{"formula": "At6EuFr2Li", "sg": "Fm-3m, cubic", "xc": "r2SCAN+rVV10", "minimum lithium–astatine bond distance d_min [Å]": 2.99, "minimum europium–astatine bond distance d_min [Å]": 3.17, "minimum francium–astatine bond distance d_min [Å]": 4.36}
{"formula": "AgO6TaTe", "sg": "Pna2_1, orthorhombic", "xc": "HSE06 hybrid DFT", "calculated smallest valence-to-conduction band separation at the same k-point [eV]": 2.84}
{"formula": "a-(SiO2)0.64(ZnO)0.23(ZrO2)0.13", "xc": "r2SCAN+rVV10", "remark": "a learned potential made the glass", "dens. [g/cm³]": 3.18}
{"formula": "Pnma Ni2Si(100) on Pnma GeSe(100)", "xc": "r2SCAN+rVV10 with HSE06 band edges", "remark": "this method failed a lab check: a barrier's change between two metals on one substrate", "n-type Schottky barrier height [eV]": 0.56, "p-type Schottky barrier height [eV]": 0.78}
{"formula": "As4B5Ge", "sg": "I-4, tetragonal", "xc": "r2SCAN meta-GGA", "net magnetization [μB/atom]": 0.00}
{"formula": "Ta(110)/Hf-terminated SrHfO3(010) (orthorhombic perovskite type)", "xc": "r2SCAN+rVV10", "remark": "this method failed a lab check: a work of adhesion's change between two substrates", "ideal work of separation (W_sep) [J m⁻²]": 1.93, "adhesion energy W_ad (capped at twice the metal's surface energy) [J m⁻²]": 1.93, "Young contact angle θ_Y [deg]": 109}
{"formula": "tetragonal CuAlSe2(101)/tetragonal AgGaS2(101)", "xc": "r2SCAN+rVV10 with HSE06 band edges", "remark": "not checked against measurements", "valence band offset ΔE_v (positive if lower in AgGaS2) [eV]": 0.56, "conduction band offset ΔE_c (positive if lower in AgGaS2) [eV]": 0.60}
{"formula": "Br9Cs3In2", "sg": "P6_3/mmc, hexagonal", "xc": "r2SCAN+rVV10 and r2SCAN", "frequency ω of the strongest infrared-active mode [1/cm]": 207, "intensity of the strongest IR band [km/mol]": 392, "sum of IR intensities [km/mol]": 994, "frequency of the highest polar LO mode [1/cm]": 223}